Simulation summary

HgCd2Se2Te in Imm2 / HSE06 / unit-cell volume 373.3 Å³ / number of atoms in the cell 12
PtMoZr2 in Fm-3m / LDA / unit-cell volume (16 atoms) 277.4 Å³